Simulation summary

- rhombohedral Fe2As3 in R-3c: r²SCAN + SOC orbital magnetic moment of iron with spins along the a axis 0.047 μB